DFT results

crystal, symmetry, theory, result
CsTlLi2Br4, I-42m, SOGGA, unit cell volume (16 atoms) 512.3 Å³
CoAgCu2, No. 160, r²SCAN, "unit cell volume (hexagonal axes, 12 atoms) 155.7 Å³"